Computed values

* beta-GaAlO₃, N_O defect, site 4i at 0.5 0 0.24: r2SCAN with HSE06 band edges emission FWHM at room temperature for hole capture in charge state -1 0.68 eV
* Ge₀.₄₇Se₀.₃Te₀.₂₃ glass: r2SCAN+rVV10 (remark: a learned potential made the glass) density 5.108 g/cm3, elastic modulus (E) 29.881 GPa, mean coordination 2.927, mean bond length 2.593 Å, formation energy -0.053 eV per atom
* ordered In₀.₅Al₀.₅F₃ in C2/m: r2SCAN+rVV10 C44 13.3 GPa, C55 124 GPa, C66 13.9 GPa, C15 -26.5 GPa, C25 16.6 GPa, C35 6.6 GPa
* Mg2Ni3Ir in R-3m: r²SCAN magnetisation μ0M 0.066 T, Fermi-level spin polarization 6 %
* Se-As glass (40 at.% As, balance Se), electrons trapped by the film itself, mean over sites: r²SCAN (remark: the same calculation in HSE06 missed its lab check; a learned potential made the glass) acceptor ionization energy (0/-) 1.03 eV, E(-/2-) - E_VBM 0.70 eV, E(0/2-) - E_VBM 0.86 eV
* Cu₄GeS₄ in P2₁/c: r²SCAN per-atom electron population of the occupied Cu(3d) states 9.8, barycentre of the filled part of the Cu 3d band referenced to the valence band edge Ev -2.30 eV, per-atom electron population of the occupied Ge(4s) states 1.3, barycentre of the filled part of the Ge 4s band referenced to the valence band edge Ev -10.66 eV, per-atom electron population of the occupied Ge(4p) states 2.1, per-atom electron population of the occupied S(3p) states 4.8
* Y₂IrZn in Amm2: r²SCAN DOS(EF) 0.67 per eV per atom
* Heusler Ni2HfAl in Fm-3m, (100) surface, ending in 2 Ni over HfAl and, on the other side, ending in HfAl over 2 Ni: r²SCAN γ_avg 2.46 J m-2, directionally averaged mean tensile surface stress f 3.0 N/m
* o-P₂O₅, (1 1 0) surface, outermost layer O, subsurface O and P: r²SCAN change in distance of the outermost O atoms from the slab midplane on relaxation 0.42 Å
* ScHf₃Pd₄ in Pm: r²SCAN absorption cross section per particle volume (C_abs/V) for a small sphere immersed in water, 400 to 700 nm 19 μm²/μm³, absorption cross section per particle volume (C_abs/V) for a small sphere immersed in water, 700 to 1350 nm 6.2 μm²/μm³
* CaBi₂S₄ in R3̄m: HSE06+D3(BJ) electron effective mass m* 0.29 m_0
* HfNb₂TaN₄ in P3m1: r²SCAN mean density of states in a window of roughly ±0.2 eV centred on EF 0.191 states/eV per atom